DFT results

Q: What does r2SCAN+rVV10 give for Ba2ZrSeS3 (Immm)?
A: The unit cell volume is 403.9 Å³ and the number of atoms in the cell is 14.

Q: What does MACE-MPA-0 (machine-learned potential) give for MnN (I4/m)?
A: The unit cell volume is 175.9 Å³, the number of atoms in the cell is 16 and the volume per atom is 11.00 Å³.

Task: estimate the PET-OMAD-S (machine-learned potential) result for Li₂SnWO₆ (P4/m).
Answer: unit cell volume 112.5 Å³ and number of formula units Z 1

Q: What does r2SCAN+rVV10 give for Hf4IrAs (P4/mcc)?
A: The cell volume is 231.2 Å³ and the number of formula units Z is 2.

Task: estimate the optPBE-vdW result for Kr (Pm3̄n).
Answer: conventional cell volume (8 atoms) 390.8 Å³

Q: What does MACE-MPA-0 (machine-learned potential) give for PtPdNi₂Ge₄ (Pm)?
A: The unit cell volume (8 atoms) is 122.4 Å³ and the volume per atom is 15.29 Å³.

Task: estimate the r2SCAN result for AuSn (P2/m).
Answer: volume of the conventional unit cell (Z = 1) 43.67 Å³

Task: estimate the PET-OMAD-S (machine-learned potential) result for Ta₄CS₅ (C2/m).
Answer: unit cell volume (20 atoms) 330.2 Å³ and volume per atom 16.51 Å³

Q: What does r2SCAN give for Ba5Pt2Bi (I4/mcm)?
A: The cell volume is 1197 Å³, the number of formula units Z is 4 and the volume per atom is 37.42 Å³.

Task: estimate the SCAN result for Hf₂TiRuN₄ (Pmmm).
Answer: conventional cell volume (8 atoms) 84.87 Å³

Q: What does r2SCAN give for Cu2PdGeSe4 (I-42m)?
A: The cell volume (16 atoms) is 347.5 Å³.

Q: What does SevenNet-0 (machine-learned potential) give for Ge₂Si (I4̄m2)?
A: The volume of the unit cell is 268.7 Å³ and the number of atoms in the cell is 12.

Q: What does PET-OMat-S (machine-learned potential) give for Zn₂Gd (Fd3̄m)?
A: The volume of the conventional unit cell (Z = 8) is 471.0 Å³ and the volume per atom is 19.63 Å³.

Task: estimate the r2SCAN result for CuFeS2 (I-42d).
Answer: unit-cell volume (16 atoms) 288.0 Å³

Task: estimate the LDA result for LiAuF₆ (R3̄).
Answer: unit cell volume (hexagonal axes) 253.8 Å³ and number of atoms in the cell 24

Q: What does r2SCAN+rVV10 give for Li₃MgBiSe (R3m)?
A: The unit cell volume (hexagonal axes, 18 atoms) is 398.7 Å³.